{"compound": "TiVCo2", "space_group": "P3m1", "method": "GGA-PBEsol", "net magnetization [μ_B/atom]": 0.00}
{"compound": "KPt2O4", "space_group": "I4_1/a", "method": "GGA-PBEsol", "net magnetization [μ_B/atom]": 0.00}